According to PET-MAD-S 1.6 (machine-learned potential), Cs3OI (space group Pm-3m) has a unit cell volume (Z = 1) of 199.1 Å³ and a volume per atom of 39.83 Å³.

At the r2SCAN meta-GGA level, BaMnTeO6 (space group P312) shows a volume of the unit cell of 131.7 Å³ and a number of formula units Z of 1.

At the GGA-PBE level, zinc-blende ScN (space group F-43m) shows a unit cell volume of 116.7 Å³, a number of formula units Z of 4 and a volume per atom of 14.58 Å³.

According to rev-vdW-DF2, Pb2SSe (space group R-3m, #166) has a unit cell volume (hexagonal axes) of 334.5 Å³, a number of formula units Z of 3 and a volume per atom of 27.87 Å³.

According to r2SCAN meta-GGA, Sc4SiTe3 (space group Pm-3m) has a unit cell volume of 194.3 Å³, a number of formula units Z of 1 and a volume per atom of 24.28 Å³.

According to GGA-PBE, LiMg2Ga (space group Fm-3m) has a unit cell volume (Z = 4) of 299.8 Å³ and a volume per atom of 18.74 Å³.

According to r2SCAN meta-GGA, Cs2S2O7 (space group C2, #5) has a volume of the conventional unit cell (Z = 2) of 458.7 Å³ and a volume per atom of 20.85 Å³.

According to PET-OMAD-S (machine-learned potential), Pd2Pt2Cd8MgZn3 (space group Fmm2, #42) has a volume of the unit cell of 1087 Å³ and a number of atoms in the cell of 64.

According to SOGGA, Ag2Cu4Al (space group Imm2) has a unit-cell volume (14 atoms) of 185.0 Å³.

At the PET-OMAD-S (machine-learned potential) level, Sc4C2TeSe (space group R3m, #160) shows a conventional cell volume (hexagonal axes) of 1039 Å³ and a number of formula units Z of 6.

According to DFT-LDA, Li4Zn4PN3 (space group P-43m, #215) has a unit cell volume (12 atoms) of 126.5 Å³.

At the SevenNet-l3i5 (machine-learned potential) level, TiW (space group Cmmm, #65) shows a cell volume V (Z = 2) of 64.87 Å³.